DFT results

At the r²SCAN, for its lowest face level, magnesium sulphide in F4̄3m, No. 216 shows a surface energy of 0.68 J/m2 and a surface IP of 6.61 eV.